Within GGA-PBE, TiNbO<sub>4</sub> (P-42<sub>1</sub>m, no. 113) is found to have a unit-cell volume (12 atoms) of 137.6 Å³.
MgAu (P4/nmm, no. 129) was studied in r²SCAN, where its unit-cell volume (Z = 2) equals 73.52 Å³.